Q: What does r²SCAN+rVV10 give for La3Pd3Te4 (space group I-43d)?
A: The G is 29.8 GPa, the modulus of elasticity in tension is 79.8 GPa, the Poisson ratio is 0.34, the D_calc is 8.19 g cm⁻³, the bulk modulus B is 82.3 GPa and the universal elastic anisotropy index is 0.00.

Q: What does MACE-MPA-0 (machine-learned potential) give for BaSrRhO3 (space group C2/m)?
A: The B0 is 95 GPa.

Q: What does r2SCAN give for FePd6Sn (space group Fm-3m)?
A: The maximum local moment m_max is 3.63 Bohr magnetons, the magnetic polarization J is 0.00 T, the absolute DOS spin polarization at EF is 0.00 % and the energy by which FM order is favored over the best competing order is -35 meV per magnetic atom.

Task: estimate the r2SCAN result for Pd7Te (space group Fm-3m).
Answer: zz component of the Te electric-field-gradient tensor in its principal axis system 0.00 ×10²¹ V/m²

Q: What does HSE06+SOC give for holes in ZrNb3O6 (space group R-3)?
A: The S at carrier concentration 1e+18 cm⁻³ and T = 900 K is 740 μV K⁻¹, the S at carrier concentration 1e+19 cm⁻³ and T = 900 K is 542 μV K⁻¹, the S at carrier concentration 1e+20 cm⁻³ and T = 900 K is 344 μV K⁻¹ and the S at carrier concentration 1e+21 cm⁻³ and T = 900 K is 148 μV K⁻¹.

Task: estimate the PET-MAD-S 1.6 (machine-learned potential) result for the Mg2B (11-20) surface (space group P-3m1) (7.8-Å-thick slab).
Answer: surface energy γ 1.20 J/m2

Task: estimate the r²SCAN+U+rVV10 result for RbAg2MnCl8 (space group P-1).
Answer: shortest Mn–Cl distance 2.31 Å, shortest Ag–Cl distance 2.43 Å and shortest Rb–Cl distance 3.34 Å

Task: estimate the r2SCAN result for V5Mg (space group Cmmm) (at the lattice parameters of V5Al).
Answer: frequency of the lowest Γ-point optical mode (negative values denote imaginary frequencies) 137.3 1/cm

Q: What does r²SCAN+rVV10 give for SnSbTe3 (space group P21/m)?
A: The plasma frequency is 2.95 eV, the r.m.s. Fermi speed is 4.90 ×10⁵ m/s, the electrical resistivity times electron MFP is 29.5 ×10⁻¹⁶ Ω m², the lowest free-carrier plasma energy is 2.82 eV, the ωp,max is 3.15 eV and the product of bulk resistivity and mean free path (ρ0λ) along the optimal axis is 26.9 ×10⁻¹⁶ Ω m².

Q: What does r²SCAN+U give for Mg14MnCrO16 (space group Pmmm)?
A: The hull distance is 47 meV atom⁻¹ and the D_calc is 3.83 g cm⁻³.

Q: What does r²SCAN with HSE06 band edges give for an O interstitial in AgIn(SO4)2 (space group C2/m) (at the allowed chemical potentials that minimize its formation energy) (remark: further charges may be stable)?
A: The formation energy E_f of the defect with charge 0 for a Fermi level at the top of the valence band is 3.43 eV, the formation energy E_f of the defect with charge -1 for a Fermi level at the top of the valence band is 5.07 eV and the formation energy E_f of the defect with charge -2 for a Fermi level at the top of the valence band is 8.47 eV.

Task: estimate the r2SCAN result for Sc7NCl12 (space group R-3).
Answer: density of electronic states at εF 0.16 per eV per atom

Task: estimate the PBEsol+D3(BJ) result for SrLa2ZnO5 (space group I4/mcm).
Answer: electron effective mass 0.87 mₑ

Q: What does r2SCAN give for BaZr2As2O (space group P4/mmm)?
A: The per-atom electron population of the occupied As(4p) states is 4.2, the centre of gravity of the occupied As 4p states with respect to the Fermi energy is -2.98 eV, the per-atom electron population of the occupied O(2p) states is 4.9 and the centre of gravity of the occupied O 2p states with respect to the Fermi energy is -6.58 eV.

Task: estimate the r2SCAN result for CoPd6Zn (space group P4/mmm).
Answer: real part of the relative permittivity at 633 nm -13 and imaginary part of the dielectric function at 633 nm 21

Task: estimate the r2SCAN result for the RbSnBi (0001) surface (space group P63mc) (remark: may be polar).
Answer: surface energy γ 0.55 J/m2